First-principles data

| compound | space group | method | r2SCAN-calculated K_Reuss at 300 K [GPa] |
|---|---|---|---|
| tetragonal Zr6Fe16Si7 | I4/mmm | r2SCAN, Reuss's bound at 300 K | 138.8 |
| orthorhombic LiHf2N3 | Immm | r2SCAN, Reuss's bound at 300 K | 188.8 |
| tetragonal ZrTaSiBO8 | I-4m2 | r2SCAN, Reuss's bound at 300 K | 249.9 |
| tetragonal Y2GeS | I41/amd | r2SCAN, Reuss's bound at 300 K | 75.5 |